| formula | space group | system | functional | remark | result |
|---|---|---|---|---|---|
| Sb2Te(0001)/rhombohedral MoS2(0001) | - | - | r²SCAN+rVV10 | this method failed a lab check: work of separation | work of separation 0.28 J/m² |
| two-layer TiTeSe slab | - | - | r²SCAN+rVV10 | this method failed a lab check: work of separation | work of separation 0.33 J/m² |
| MgAl2Se4(0001) contacted by TaB2(0001) | - | - | r²SCAN+rVV10 with HSE06 band edges | this method failed a lab check: a barrier's change between two metals on one substrate | electron barrier 0.341 eV; hole barrier 1.62 eV |
| (0001) InHo2 surface | P63/mmc | HoIn-terminated, with Ho beneath | r²SCAN | - | work function 3.6 eV |
| Ta5Cs3O14 | P31m | - | r²SCAN | - | electrons per atom (filled shells, Cs 5p) 6.0; band centre from the valence band top (filled shells, Cs 5p) -5.46 eV; electrons per atom (filled shells, Ta 5d) 2.5; band centre from the valence band top (filled shells, Ta 5d) -2.71 eV; electrons per atom (filled shells, O 2p) 4.9; band centre from the valence band top (filled shells, O 2p) -1.58 eV |
| Ag3SeO3F3 | R3 | - | HSE06 + SOC | - | undoped Seebeck coefficient (600 K) -686 μV/K; undoped Seebeck coefficient (900 K) -477 μV/K |
| CoNiSi4 | R-3m | - | r²SCAN | - | field gradient Vzz (Co) 0.97 ×10²¹ V/m²; field gradient's asymmetry (Co) 0.00; quadrupole coupling size (Co) 9.90 MHz; highest NQR line (Co) 2.12 MHz; field gradient Vzz (Ni) -0.85 ×10²¹ V/m²; field gradient's asymmetry (Ni) 0.00 |
| (111) Al2CoMn surface | I4/mmm | - | r²SCAN | - | surface energy 1.9 J/m2 |